DFT results

Formula; Symmetry; Case; Method; Remark; Result
tetragonal CuBeO2; P4_2/mmc; -; r2SCAN+U+rVV10; -; "density 5.02 g/cm³; energy above competing phases 30 meV/atom"
a-HfO2-Nb2O5 (molar ratio 79.5:20.5); -; -; r2SCAN+rVV10; a learned potential made the glass; density 7.42 g/cm³
amorphous Ge38Si27Te35; -; -; r2SCAN+rVV10; a learned potential made the glass; density 4.70 g/cm³
tetragonal Ti2NbO6; P4_2/mnm; -; r2SCAN meta-GGA; -; "density 4.81 g/cm³; energy above competing phases 11 meV/atom; cohesive energy 6.79 eV/atom; states at Fermi level 0.33 per eV per atom"
rhombohedral Ti3O; R-3c; spin-restricted; r2SCAN meta-GGA; -; "density 4.88 g/cm³; cohesive energy 5.74 eV/atom; states at Fermi level 0.434 per eV per atom"
La2Np3O8Se; P-3m1; -; r2SCAN+U; -; "density 8.91 g/cm³; energy above competing phases 26 meV/atom"
orthorhombic La2SnS5; Pbam; -; r2SCAN+rVV10; -; "density 5.14 g/cm³; energy above competing phases -30 meV/atom; cohesive energy 5.22 eV/atom"
monoclinic MnAuO2; C2/m; -; DFT (PBEsol); -; "density 9.71 g/cm³; energy above competing phases 259 meV/atom"